Computed values

orthorhombic Hf1 Mn2 O8 W1 (Cmmm) / r²SCAN+U / average electron effective mass 1.30 m₀
trigonal I6 Li2 Re1 (P-31m) / r²SCAN+rVV10 (remark: not the ground state; doubtful) / average electron effective mass 1.10 m₀
tetragonal BaTa2O6 (barium metatantalate) (P4/mmm) / r2SCAN / average electron effective mass 0.45 m₀
monoclinic Ag1 Br4 Y1 (C2/m) / r²SCAN+rVV10 / average electron effective mass 1.10 m₀
tetragonal Ga2 In5 P7 (I-4m2) / AK13 / average electron effective mass 0.16 m₀
monoclinic C11H17NO6 (P2_1) / r²SCAN+rVV10 / average electron effective mass 47.00 m₀
orthorhombic CoPS (cobalt phosphosulphide) (Pbca) / r2SCAN / average electron effective mass 1.80 m₀
monoclinic O11 P2 V3 (P2_1/c) / r²SCAN+U / average electron effective mass 12.00 m₀
orthorhombic AgC4N3 (silver(I) tricyanomethanide) (Ima2), at 4 GPa / MS1 (remark: doubtful) / average electron effective mass 2.35 m₀
monoclinic Rb2 S1 Se2 Si1 (C2/m) / r²SCAN+rVV10 / average electron effective mass 0.98 m₀
orthorhombic Na2 Si1 Sr1 Te4 (I222) / HSE06 / average electron effective mass 0.37 m₀
monoclinic SbCl5 (antimony(V) chloride) (P2_1/c), at 4 GPa / rVV10 (remark: doubtful: two programs disagree under rVV10) / average electron effective mass 0.59 m₀
monoclinic K2 Pm1 Pu1 Te4 (P2/m) / r²SCAN+rVV10 / average electron effective mass 10.00 m₀
trigonal F6 K1 Li1 Rh1 (P312) / r²SCAN+D3(BJ) (remark: doubtful) / average electron effective mass 7.09 m₀
monoclinic Cr1 F5 Hg1 (C2/c) / r²SCAN+U / average electron effective mass 0.71 m₀
orthorhombic Cs2 K1 O2 Pt1 (Pnnm) / r²SCAN+rVV10 / average electron effective mass 3.90 m₀
monoclinic Cu1 Hg1 O6 Se2 (P2_1/c) / r2SCAN / average electron effective mass 42.00 m₀
tetragonal HfGeO4 (hafnium germanate) (P-42_1m) / rSCAN / average electron effective mass 0.48 m₀
trigonal Ge1 O6 Se1 Sr1 (P-31c) / r2SCAN / average electron effective mass 0.63 m₀
monoclinic Hf2 S1 Se3 (P2/m) / LDA / average electron effective mass 0.43 m₀
monoclinic C18H19BrO2 (P2_1) / r²SCAN+rVV10 / average electron effective mass 4.50 m₀
orthorhombic Nd2 O6 Te1 (P2_12_12_1) / r2SCAN / average electron effective mass 0.62 m₀
tetragonal Ga2 Mg1 Te4 (I-42m) / r²SCAN+rVV10 / average electron effective mass 0.18 m₀
LiAc2CoO6 (I4/mmm) / r²SCAN+U / average electron effective mass 3.50 m₀